Calculations on monoclinic OsNaBr6 (space group C2/c) with r²SCAN+rVV10 yield a unit cell volume (32 atoms) of 908.8 Å³ and a volume per atom of 28.40 Å³. Calculations on trigonal ReMoHfScC4 (space group P3m1) with r²SCAN yield a unit cell volume of 87.92 Å³, a number of formula units Z of 1 and a volume per atom of 10.99 Å³. With r²SCAN, we obtain for orthorhombic GaAgTeSe (space group I212121) a unit cell volume (16 atoms) of 441.5 Å³. With r²SCAN, we obtain for hexagonal BiHf4As2P (space group P-6m2) a unit cell volume (8 atoms) of 165.0 Å³. Calculations on tetragonal SrO4 (space group I4/mmm) with PBE yield a unit cell volume (10 atoms) of 158.3 Å³. Calculations on hexagonal Cd2MgSe3 (space group P63mc) with PBE yield a unit cell volume (Z = 2) of 346.2 Å³. With PBEsol, we obtain for rhombohedral Ni4CaO8 (space group R-3m) a unit cell volume (hexagonal axes) of 456.8 Å³ and a number of atoms in the cell of 39. Calculations on ilmenite KSbO3 with r²SCAN yield a unit cell volume (hexagonal axes, 30 atoms) of 461.7 Å³. With r²SCAN, we obtain for rhombohedral Sn3WHf2 (space group R-3m) a unit cell volume (hexagonal axes) of 377.0 Å³, a number of atoms in the cell of 18 and a volume per atom of 20.95 Å³. Calculations on C10H8N2S2 (space group P21/c) with PET-MAD-S 1.6+D3(BJ) (machine-learned potential) yield a unit cell volume (44 atoms) of 472.8 Å³. With r²SCAN, we obtain for rhombohedral Cr3HfScAs5 (space group R3m) a unit cell volume (hexagonal axes) of 543.6 Å³ and a number of formula units Z of 3. Calculations on Ga5Sb4As (space group R3m) with PBE yield a unit cell volume (hexagonal axes) of 878.2 Å³ and a number of formula units Z of 3. Calculations on CsIF6 (space group R-3m) with MS2 yield a unit cell volume (hexagonal axes, Z = 3) of 491.9 Å³. Calculations on rhombohedral InAgSTe (space group R3m) with PBEsol yield a unit cell volume (hexagonal axes) of 343.8 Å³ and a number of atoms in the cell of 12. Calculations on monoclinic H3TeCCl3 (space group P21/c) with r²SCAN+D3(BJ) yield a unit cell volume of 590.5 Å³ and a number of formula units Z of 4. Calculations on cubic Co2Zr4N (space group Fd-3m) with PBEsol yield a unit cell volume of 1735 Å³, a number of atoms in the cell of 112 and a volume per atom of 15.49 Å³.